DFT results

We ran r2SCAN meta-GGA on Ca2ZnZrS5 (Cmc21) and found that its unit cell volume (36 atoms) is 773.3 Å³. We ran GGA-PBEsol on Al₂NiRu (P4mm) and found that its unit cell volume is 150.5 Å³ and its number of formula units Z is 3. When Sc2Mg2Hf3 (Cmmm) is calculated with r2SCAN meta-GGA, the unit cell volume is 329.8 Å³, the number of formula units Z is 2 and the volume per atom is 23.56 Å³. We ran r2SCAN meta-GGA on Tl₈Hg₄TeSeO₂ (C2/m) (remark: doubtful: it relaxed to a cell whose proportions differ from the given one's by over 8%) and found that its unit cell volume is 988.7 Å³, its number of atoms in the cell is 32 and its volume per atom is 30.90 Å³. We ran rev-vdW-DF2 on ZnSiN₂ (zinc silicon nitride) (R3m) and found that its unit cell volume (hexagonal axes, 12 atoms) is 127.5 Å³. We ran r²SCAN+rVV10 on Sn₂MgCaP₄O₁₆ (C2/m) and found that its unit cell volume is 566.7 Å³ and its number of atoms in the cell is 48. We ran PET-OMAD-S (machine-learned potential) on SnGe₂ (Pnnm) (remark: doubtful: it relaxed to a cell whose proportions differ from the given one's by over 8%) and found that its unit cell volume (6 atoms) is 138.5 Å³. We ran r2SCAN meta-GGA on V2ZnSn2 (Pbcm) and found that its unit cell volume is 360.8 Å³ and its number of atoms in the cell is 20. We ran GGA-PBEsol on Nb₃V₄ (I4/mmm) and found that its unit cell volume (Z = 2) is 209.4 Å³. We ran r2SCAN meta-GGA on RhK₃O₄ (I4̄2m) and found that its unit cell volume is 309.6 Å³ and its number of atoms in the cell is 16. When AgZrMg (P6₃/mmc) is calculated with PET-MAD-S 1.6 (machine-learned potential), the unit cell volume (Z = 2) is 117.3 Å³. When WPt4Cu3 (I4/mmm) is calculated with r2SCAN meta-GGA, the unit cell volume is 224.3 Å³, the number of atoms in the cell is 16 and the volume per atom is 14.02 Å³. We ran HSE06 hybrid DFT on pyrochlore cadmium pyroantimonate and found that its unit cell volume (Z = 8) is 1089 Å³ and its volume per atom is 12.37 Å³. When CdHg2ZnTe4 (P3m1) is calculated with PET-OMat-S+D3(BJ) (machine-learned potential), the unit cell volume is 266.3 Å³ and the number of formula units Z is 1. When CdSnSb2 (Pmc21) is calculated with r²SCAN+rVV10, the unit cell volume is 275.0 Å³, the number of atoms in the cell is 8 and the volume per atom is 34.37 Å³. We ran HSE06 hybrid DFT on ZrHfO₂S₂ (Pmma) and found that its unit cell volume (12 atoms) is 161.9 Å³ and its volume per atom is 13.49 Å³. When In₂Zn₅S₈ (I4̄m2) is calculated with HSE06 hybrid DFT, the unit cell volume (Z = 2) is 657.1 Å³ and the volume per atom is 21.90 Å³. When Ga₅FeRu₄ (P4/mmm) is calculated with MACE-MPA-0 (machine-learned potential), the unit cell volume is 138.7 Å³, the number of formula units Z is 1 and the volume per atom is 13.87 Å³. We ran rev-vdW-DF2 on GeSbTe₃ (P2₁/m) and found that its unit cell volume is 303.1 Å³, its number of formula units Z is 2 and its volume per atom is 30.31 Å³. When LaZn2In (Pmma) is calculated with r2SCAN meta-GGA, the unit cell volume (Z = 2) is 178.3 Å³. When Hg₇MgSSe₇ (P3m1) is calculated with r²SCAN+rVV10, the unit cell volume is 451.5 Å³, the number of formula units Z is 1 and the volume per atom is 28.22 Å³. We ran PBEsol+U on ZrTiBa₂O₆ (Fm3̄m) and found that its unit cell volume (40 atoms) is 551.4 Å³. We ran HISS on AgSe (C2/m) (remark: doubtful: it relaxed to a cell whose proportions differ from the given one's by over 8%) and found that its unit cell volume (8 atoms) is 186.1 Å³. We ran r²SCAN+rVV10 on BiRuLaO₆ (P312) and found that its unit cell volume (Z = 1) is 130.7 Å³. When Sr₂OF₂ (P3m1) is calculated with r2SCAN meta-GGA, the unit cell volume (5 atoms) is 82.20 Å³. We ran GGA-PBE on Ge₂N₂O (Cmc2₁) and found that its unit cell volume (20 atoms) is 287.7 Å³ and its volume per atom is 14.39 Å³. When InCu₄U (F4̄3m) is calculated with GGA-PBE, the unit cell volume (Z = 4) is 393.6 Å³. We ran PET-OMat-S (machine-learned potential) on CoCdC₂O₆ (R3̄) and found that its unit cell volume (hexagonal axes, Z = 3) is 324.1 Å³. When SiSn (P6₃/mmc) is calculated with optB88-vdW, the unit cell volume (4 atoms) is 96.49 Å³. When α-AuTi is calculated with r2SCAN meta-GGA, the unit cell volume is 67.44 Å³ and the number of formula units Z is 2. When TaTiC₂ (P4/mmm) is calculated with r2SCAN meta-GGA, the unit cell volume is 42.60 Å³ and the number of atoms in the cell is 4. When PtCo₃Mg₄Sb₄ (P4̄3m) is calculated with r2SCAN meta-GGA, the unit cell volume (12 atoms) is 224.7 Å³.